Simulation summary

[DFT (r2SCAN)] Mg2ScPN4 (space group Pmn21): bulk modulus = 154 GPa
[SG4] RbLi2YCl6 (space group R-3), pressurized to 6 GPa: lowest optical-branch frequency at the BZ center (negative for an imaginary mode) = 51.04 cm-1, average high-frequency dielectric constant = 2.946, mean long-wavelength refractive index = 1.716, extraordinary minus ordinary refractive index = -0.096
[DFT (r2SCAN)] Al4NP2Bi (space group P-4m2): volume = 19.5 Å³/atom
[DFT (r2SCAN)] ZrNiSi (space group P21/m): bare Drude plasma energy = 1.62 eV, smallest principal value of unscreened ħω_p = 1.07 eV, lowest plasmon excitation energy = 18.24 eV, absorptance averaged over the solar spectrum in the opaque limit = 47 %, light transmittance τ_v of a 10 nm layer = 23 %, hyperbolic spectral bandwidth Δ(ħω) = 0.00 eV
[GFN1-xTB (tight binding)] Ge7Si (space group Cm), +4.5% shear strain between [100] and [010]: calculated band-gap energy = 0.00 eV
[MACE-MPA-0 (machine-learned potential)] MnCoGe (space group P-62m): volume = 13.1 Å³/atom
[DFT (r2SCAN)] RuPtGaAl (space group F-43m): reflectance at 450 nm = 46 %, reflectance at 550 nm = 43 %, reflectance at 633 nm = 47 %, reflectance at 650 nm = 47 %
[r2SCAN+rVV10] non-crystalline Al2O3-doped TiO2 (21.2 mol% Al2O3) (remark: a learned potential made the glass): mass per unit volume = 3.665 g/cm3, Young's modulus = 138.442 GPa, average number of nearest neighbors per cation = 5.251, mean bond distance = 1.899 Å, formation energy = -3.266 eV/atom
[r2SCAN+rVV10] MgCdPd3Si (space group R3m), -1.6% uniaxial strain along [1-100]: calculated band-gap energy = 0.00 eV
[DFT (r2SCAN)] Sr2MnCrN4 (space group Pmmn): energy offset ΔE to the next same-spin valence band = 0.08 eV
[r2SCAN, with independent particles] PtGaO4 (space group I4_1md): k (film, λ = 365 nm) = 0.56, film refractive index at 365 nm = 2.74
[DFT (r2SCAN)] Ra2SrUO6 (space group P2_1/c): average Ra Bader charge = 1.62 e, average Sr Bader charge = 1.60 e, average U Bader charge = 2.92 e, average O Bader charge = -1.29 e